Calculated properties

ordered Mo0.5W0.5Ge2 in Cmmm, No. 65, P = 12 GPa | PBEsol+DMFT | electronic heat capacity coefficient γ: 1.134 mJ/(mol K²)